DFT results

[HSE06 hybrid DFT] C₁₃H₁₃BrN₂O₂ in P2₁: calculated VBM–CBM gap = 4.68 eV
[HSE06 hybrid DFT] Y6RuSe5 in C2/m: calculated VBM–CBM gap = 0.00 eV
[HSE06 hybrid DFT] C₆H₈AgN₃O₂ in P2₁: calculated VBM–CBM gap = 5.27 eV
[vdW-DF2] InGa6N7 in R3m: calculated VBM–CBM gap = 0.73 eV
[HSE06 hybrid DFT] NaLi₂CuH₄ in I4̄2m: calculated VBM–CBM gap = 3.20 eV
[HSE06 hybrid DFT] CuAlCr₄S₈ in F4̄3m: calculated VBM–CBM gap = 2.12 eV
[HSE06 hybrid DFT] LaGa₂Ge₂ in P3̄m1: calculated VBM–CBM gap = 0.00 eV
[r2SCAN meta-GGA] Ir₄Al, film with its surfaces parallel to the (100) planes, about 9 Å thick ({310} on the underlying cubic axes), with Pt for the outermost Ir: calculated VBM–CBM gap = 0.00 eV